First-principles data

Crystal & Space group & Method & Result \\
\hline
Sb$_{2}$GeTe$_{4}$ & I$\bar{4}$m2 & PET-MAD-S 1.6 (machine-learned potential) & unit cell volume 445.2 Å³; number of atoms in the cell 14; volume per atom 31.80 Å³ \\
SnTiPb$_{2}$O$_{6}$ & P4/mmm & PBEsol+U & unit-cell volume (Z = 1) 129.0 Å³ \\
OsP$_{4}$ (osmium tetraphosphide) & C222$_{1}$ & OFR2 & volume of the conventional unit cell (Z = 4) 312.6 Å³ \\
AgGaSe$_{2}$ (silver gallium selenide) & P3m1 & DFT-PBEsol & unit cell volume 85.46 Å³; number of formula units Z 1 \\